Simulation summary

At the rVV10 level, an atomically thin sheet of ordered In2SSe1.5Te0.5 (No. 6) (2L) shows a cleavage energy of 0.35 J/m2.
According to r2SCAN+D3(BJ), an atomically thin sheet of PtSe2 (platinum diselenide) (No. 166) (3L) has a cleavage energy of 0.40 J/m2.
At the r2SCAN+D3(BJ) level, an atomically thin sheet of ordered AgBr0.5Cl1.5 (No. 6) (1 monolayer) shows a cleavage energy of 0.29 J/m2.
According to rVV10, an atomically thin sheet of ZrBrCl (No. 11) (1 monolayer) has a cleavage energy of 0.31 J/m2.
According to r2SCAN+D3(BJ), an atomically thin sheet of VNi2Te3 (No. 11) (2L) has a cleavage energy of 0.52 J/m2.
At the BEEF-vdW level, a sheet of LuH2Br (R-3m) (2 layers) shows a cleavage energy of 0.19 J/m2.
According to optB86b-vdW, an atomically thin sheet of YbOBr (ytterbium oxybromide) (No. 129) (2L) has a cleavage energy of 0.32 J/m2.
According to rVV10, a sheet of GeSe (R-3m) (4 layers) has a cleavage energy of 0.37 J/m2.
According to r2SCAN+D3(BJ), a sheet of VOF2 (Imm2) (2 layers) has a cleavage energy of 0.31 J/m2.
According to rVV10, an atomically thin sheet of CrSeBr (chromium selenide bromide) (No. 156) (3L) has a cleavage energy of 0.37 J/m2.
At the rVV10 level, an atomically thin sheet of VOF3 (vanadium oxytrifluoride) (No. 36) (2L) shows a cleavage energy of 0.32 J/m2.
According to PET-OMAD-S+D3(BJ) (machine-learned potential), an atomically thin sheet of In2Te5 (diindium pentatelluride) (No. 12) (3L) has a cleavage energy of 0.66 J/m2.
According to PBEsol+D3, an atomically thin sheet of ordered GaTe0.5Se0.5 (No. 62) (2L) has a cleavage energy of 0.30 J/m2.
At the r2SCAN+D3(BJ) level, a sheet of B2NAs (C2) (2 layers) shows a cleavage energy of 0.29 J/m2.
At the SCAN+rVV10 level, a sheet of W2O3I4 (C2/m) (2 layers) shows a cleavage energy of 0.23 J/m2.